| Formula | Space group | Functional | Remark | Result |
|---|---|---|---|---|
| Sc6AsSe5 | C2/m | DFT-r2SCAN | - | unit-cell volume 491.8 Å³; number of atoms in the cell 24; volume per atom 20.49 Å³ |
| Yb2InGe2 | P4/mbm | DFT-r2SCAN | - | unit cell volume 226.4 Å³; number of atoms in the cell 10; volume per atom 22.64 Å³ |
| Ba2Bi3 | #71 | DFT-PBE | - | conventional cell volume 397.4 Å³; number of formula units Z 2; volume per atom 39.74 Å³ |
| argentic oxide | #131 | DFT-PBEsol | - | cell volume V (Z = 2) 57.15 Å³ |
| TaNbN2 | #157 | HISS | - | conventional cell volume 133.9 Å³; number of formula units Z 3 |
| HfSi2N4 | #62 | DFT-r2SCAN | - | cell volume V 303.2 Å³; number of formula units Z 4 |
| Ba2ScAuO4 | #123 | MACE-MPA-0 (machine-learned potential) | - | unit cell volume 145.0 Å³; number of formula units Z 1 |
| Hf3In2Ga3 | #187 | PET-OMat-S (machine-learned potential) | - | conventional cell volume (Z = 1) 166.2 Å³ |
| Fe3Au5 | P2/m | EAM (force field) | - | volume of the conventional unit cell 118.9 Å³; number of atoms in the cell 8 |
| titanium digermanide | #139 | DFT (LDA) | - | volume of the conventional unit cell (6 atoms) 92.43 Å³; volume per atom 15.41 Å³ |
| SrCu4Sn2 | #140 | DFT-r2SCAN | - | unit-cell volume 517.6 Å³; number of atoms in the cell 28; volume per atom 18.48 Å³ |
| CsCl-type DyZn | - | DFT-PBE | - | unit-cell volume 47.20 Å³; number of atoms in the cell 2; volume per atom 23.60 Å³ |
| Mg2YSbO6 | #146 | DFT-HSE06 | - | volume of the unit cell (hexagonal axes, Z = 3) 349.1 Å³ |
| elemental sulfur | #152 | DFT (LDA) | doubtful: it relaxed to a cell whose proportions differ from the given one's by over 8% | unit-cell volume 62.72 Å³; number of atoms in the cell 3; volume per atom 20.91 Å³ |
| Ca6Pd2Ag | P-31m | DFT-r2SCAN | - | unit cell volume (Z = 1) 299.8 Å³; volume per atom 33.31 Å³ |
| RbScSnO4 | #31 | r2SCAN+rVV10 | - | unit-cell volume (14 atoms) 230.6 Å³; volume per atom 16.47 Å³ |